DFT results

* In₂GaAlP₄ (space group P3m1, trigonal), P = 8 GPa: HSE06 lowest q = 0 optical phonon frequency ν_opt (minus sign if imaginary) 41.59 1/cm
* Ti₂SiC (space group P4/mmm, tetragonal): HSE06 lowest q = 0 optical phonon frequency ν_opt (minus sign if imaginary) -74.38 1/cm
* GaAl₃P₂Sb₂ (space group R3m, rhombohedral), shear strain of +1.2% between the [112̄0] and [11̄00] directions: PET-MAD-S 1.6 (machine-learned potential) lowest q = 0 optical phonon frequency ν_opt (minus sign if imaginary) 44.99 1/cm
* Mg₄RhPd₂Au (space group R3̄m, rhombohedral), +2% [0001] uniaxial strain, lateral dimensions fixed: PET-MAD-S 1.6 (machine-learned potential) lowest q = 0 optical phonon frequency ν_opt (minus sign if imaginary) 72.55 1/cm
* Ba₂HfFeO₆ (space group Fm3̄m, cubic): PBEsol lowest q = 0 optical phonon frequency ν_opt (minus sign if imaginary) 131.3 1/cm
* Na2TeO4 (space group I4/mmm): r2SCAN+D3(BJ) lowest q = 0 optical phonon frequency ν_opt (minus sign if imaginary) 67.20 1/cm, average high-frequency dielectric constant 3.110, long-wavelength refractive index n∞ averaged over polarisation directions 1.764, signed birefringence (nε − nω) -0.103
* Sc₂SiTe (space group R3̄m, rhombohedral): AM05 lowest q = 0 optical phonon frequency ν_opt (minus sign if imaginary) 142.9 1/cm
* Rb₄HCl₂Br (space group P2/m, monoclinic): PBEsol+D3(BJ) lowest q = 0 optical phonon frequency ν_opt (minus sign if imaginary) 34.14 1/cm
* Ti₂AlSiGe (space group Imm2, orthorhombic): PET-OMat-S (machine-learned potential) lowest q = 0 optical phonon frequency ν_opt (minus sign if imaginary) 75.42 1/cm
* InGa2AlN2As2 (space group Pm), on the lattice of InGa2AlN2P2: PBEsol lowest q = 0 optical phonon frequency ν_opt (minus sign if imaginary) 39.64 1/cm
* SnCl₃ (space group C2/m, monoclinic), P = 6 GPa: PBEsol+D3 (remark: doubtful: the cells may differ in a second way, such as a distortion that only some of them made, so their differences needn't come from the stated change) lowest q = 0 optical phonon frequency ν_opt (minus sign if imaginary) -45.28 1/cm
* NaYBi₂O₆ (space group R3, rhombohedral): PBEsol lowest q = 0 optical phonon frequency ν_opt (minus sign if imaginary) 115.3 1/cm
* TiRu₃C (space group Pm3̄m, cubic): SOGGA lowest q = 0 optical phonon frequency ν_opt (minus sign if imaginary) 133.5 1/cm
* Na₄Zn (space group I4/mmm, tetragonal): HSE06 lowest q = 0 optical phonon frequency ν_opt (minus sign if imaginary) 50.80 1/cm
* Na2PbCdCl6 (space group R3), +0.5% uniaxial strain along [1-100]: PBEsol lowest q = 0 optical phonon frequency ν_opt (minus sign if imaginary) 59.21 1/cm, average high-frequency dielectric constant 3.505, long-wavelength refractive index n∞ averaged over polarisation directions 1.872
* InGaPSb (space group Pmm2), +2% biaxial strain in the (100) plane: PBEsol lowest q = 0 optical phonon frequency ν_opt (minus sign if imaginary) 54.86 1/cm, mean κ_lat (T = 300 K) 14.53 W m⁻¹ K⁻¹, direction-averaged lattice contribution to the thermal conductivity at 300 K with every element isotopically pure 14.73 W m⁻¹ K⁻¹
* Ba3Bi4O9 (space group R32): r2SCAN lowest q = 0 optical phonon frequency ν_opt (minus sign if imaginary) 16.27 1/cm, average high-frequency dielectric constant 5.131, long-wavelength refractive index n∞ averaged over polarisation directions 2.265, signed birefringence (nε − nω) -0.126
* Cs2AuH5 (space group I4mm): PBEsol lowest q = 0 optical phonon frequency ν_opt (minus sign if imaginary) 48.17 1/cm
* 8H-ZnS (space group P63mc), +1.6% biaxial strain in the (11-20) plane: r2SCAN lowest q = 0 optical phonon frequency ν_opt (minus sign if imaginary) 33.71 1/cm, average high-frequency dielectric constant 5.426, long-wavelength refractive index n∞ averaged over polarisation directions 2.329 [observed: unstrained ZnS (cubic, F-43m): electronic permittivity = 5.13; unstrained ZnS (phase not stated): refractive index = 2.37 (bulk value)]
* RbMgInF4 (space group I4mm): r2SCAN lowest q = 0 optical phonon frequency ν_opt (minus sign if imaginary) -64.91 1/cm, average high-frequency dielectric constant 2.842, long-wavelength refractive index n∞ averaged over polarisation directions 1.686, signed birefringence (nε − nω) -0.114
* Si₇C (space group Pmm2, orthorhombic): PBEsol lowest q = 0 optical phonon frequency ν_opt (minus sign if imaginary) 122.4 1/cm
* Al₄P₂AsSb (space group Pmm2, orthorhombic): r2SCAN lowest q = 0 optical phonon frequency ν_opt (minus sign if imaginary) 76.55 1/cm, mean κ_lat (T = 300 K) 39.44 W m⁻¹ K⁻¹, direction-averaged lattice contribution to the thermal conductivity at 300 K with every element isotopically pure 40.09 W m⁻¹ K⁻¹
* Mg₂LaBiO₆ (space group R3̄, rhombohedral): HISS lowest q = 0 optical phonon frequency ν_opt (minus sign if imaginary) 95.71 1/cm
* TiGeS₂Se₂ (space group C2/m, monoclinic), fixed SiGeS₂Se₂ cell: r2SCAN+rVV10 lowest q = 0 optical phonon frequency ν_opt (minus sign if imaginary) 35.82 1/cm
* Cs₂PtF₄Cl₂ (space group I4/mmm, tetragonal), +1% [001] uniaxial strain: PBEsol lowest q = 0 optical phonon frequency ν_opt (minus sign if imaginary) 24.31 1/cm, average high-frequency dielectric constant 2.767, long-wavelength refractive index n∞ averaged over polarisation directions 1.663, signed birefringence (nε − nω) 0.129
* YScGa₂N₄ (space group P4/mmm, tetragonal), fixed YScIn₂N₄ cell: PBEsol lowest q = 0 optical phonon frequency ν_opt (minus sign if imaginary) -242.4 1/cm
* Ge₇Si₃ (space group R3m, rhombohedral): PET-OMAD-S (machine-learned potential) lowest q = 0 optical phonon frequency ν_opt (minus sign if imaginary) 48.84 1/cm
* Y₂NiAg (space group Amm2, orthorhombic), shear strain of +2.25% between the [001] and [100] directions: r2SCAN lowest q = 0 optical phonon frequency ν_opt (minus sign if imaginary) 96.12 1/cm
* Bi₂WO₆ (space group Aea2, orthorhombic), -0.75% [010] uniaxial strain: PBEsol lowest q = 0 optical phonon frequency ν_opt (minus sign if imaginary) -40.76 1/cm, average high-frequency dielectric constant 6.370, long-wavelength refractive index n∞ averaged over polarisation directions 2.524
* CdSe (space group Fm-3m), +2% biaxial strain in the (001) plane: HSE12 lowest q = 0 optical phonon frequency ν_opt (minus sign if imaginary) 39.92 1/cm
* TaNbRh₂Pt₂Zn₂ (space group C222, orthorhombic): r2SCAN lowest q = 0 optical phonon frequency ν_opt (minus sign if imaginary) 81.14 1/cm
* VMnAl₂ (space group F4̄3m, cubic): SG4 lowest q = 0 optical phonon frequency ν_opt (minus sign if imaginary) 212.8 1/cm